[r2SCAN meta-GGA] LaZrCu10 in No. 47: electrons per atom (filled shells, La 5d) = 2.5, band centre from the Fermi level (filled shells, La 5d) = -2.83 eV, electrons per atom (filled shells, La 4f) = 0.2, band centre from the Fermi level (filled shells, La 4f) = -2.45 eV, electrons per atom (filled shells, Zr 4d) = 3.1, band centre from the Fermi level (filled shells, Zr 4d) = -2.36 eV
[r2SCAN meta-GGA] ZrRhPdCu in Pmmm: nearest neighbours (Pd–Cu) = 2.69 Å, nearest neighbours (Zr–Rh) = 2.69 Å